Computed values

Formula	Symmetry	Theory	Result
In2SiGeO7	P21, monoclinic	GGA-PBEsol	volume of the unit cell (22 atoms) 272.6 Å³; volume per atom 12.39 Å³
Ca2BC2N2(CN)	Cm, monoclinic	r²SCAN	unit cell volume (Z = 2) 281.5 Å³
BaSrZrTiO6	F-43m, cubic	GGA-PBE	conventional cell volume 550.4 Å³; number of formula units Z 4; volume per atom 13.76 Å³
KPd2P2	I4/mmm, tetragonal	BEEF-vdW	unit cell volume 222.7 Å³; number of formula units Z 2; volume per atom 22.27 Å³
Sr3Bi2 (tristrontium dibismuthide)	P-3m1, trigonal	vdW-DF3-opt2	cell volume V 198.1 Å³; number of formula units Z 1
TaOI3 (tantalum oxytriiodide)	C2/m, monoclinic	MACE-MPA-0+D3(BJ) (machine-learned potential)	unit cell volume (Z = 4) 619.9 Å³
Cs3Ni3In5	R-3m, rhombohedral	r²SCAN+rVV10	cell volume V (hexagonal axes, Z = 3) 1287 Å³; volume per atom 39.00 Å³
K3La2CeTe6	C2/m	r²SCAN+rVV10	volume of the conventional unit cell (24 atoms) 915.6 Å³
NaW2SbO8	P1, triclinic	r²SCAN+rVV10	unit-cell volume 158.4 Å³; number of atoms in the cell 12
B2 ScAg	Pm-3m	WC	unit cell volume 38.70 Å³; number of atoms in the cell 2
BaTaNbO6	Cm, monoclinic	MACE-MPA-0 (machine-learned potential)	unit-cell volume (Z = 2) 292.9 Å³
Si2C (disilicon carbide)	C2221, orthorhombic	GFN1-xTB (tight binding)	cell volume V 324.3 Å³; number of atoms in the cell 24